Q: What does HSE06 give for CuInNi (Amm2, #38)?
A: The volume of the conventional unit cell is 195.6 Å³ and the number of atoms in the cell is 12.

Q: What does PET-OMat-S (machine-learned potential) give for tetragonal tungsten trioxide (P4/nmm, #129)?
A: The cell volume V is 114.8 Å³ and the number of formula units Z is 2.

Task: estimate the r2SCAN+U result for MgCo3O(PO4)3 (P-1).
Answer: unit cell volume (40 atoms) 447.2 Å³

Task: estimate the PBE result for IrMn2Pt (I4/mmm, #139).
Answer: unit cell volume (Z = 2) 111.7 Å³

Task: estimate the LDA result for TiMnRhGe (F-43m).
Answer: unit cell volume (16 atoms) 201.2 Å³ and volume per atom 12.58 Å³

Task: estimate the r2SCAN result for Zr5Sn3 (P63/mcm).
Answer: unit cell volume (Z = 2) 364.6 Å³

Task: estimate the vdW-DF3-opt2 result for CdI2Mg (P63/mmc, #194).
Answer: volume of the unit cell 328.3 Å³ and number of formula units Z 2

Q: What does r2SCAN give for Ba2Li2O6 (P-1, #2)?
A: The cell volume (10 atoms) is 137.9 Å³.

Q: What does r2SCAN+rVV10 give for rutile ruthenium dioxide?
A: The unit cell volume (6 atoms) is 62.46 Å³ and the volume per atom is 10.41 Å³.

Q: What does PBE give for Ti2CrMo3N6 (P-31m)?
A: The unit cell volume is 115.3 Å³ and the number of formula units Z is 1.

Task: estimate the r2SCAN result for Cs5Te3 (I4/m, #87).
Answer: volume of the conventional unit cell (Z = 4) 1591 Å³

Task: estimate the r2SCAN+D4 result for AgBiSCl2 (Cmcm).
Answer: cell volume V 477.6 Å³, number of formula units Z 4 and volume per atom 23.88 Å³

Task: estimate the r2SCAN+D3(BJ) result for NbSn2Se3S3 (Cm).
Answer: conventional cell volume (18 atoms) 434.7 Å³

Q: What does vdW-DF-cx give for Br2PRe4S8 (P-1, #2)?
A: The unit cell volume is 654.3 Å³ and the number of atoms in the cell is 30.

Task: estimate the LDA result for N2ScTi (P4/mmm, #123).
Answer: volume of the conventional unit cell (4 atoms) 39.68 Å³ and volume per atom 9.919 Å³

Q: What does r2SCAN give for TaC (tantalum carbide) (F-43m, #216)?
A: The unit cell volume (Z = 4) is 111.4 Å³.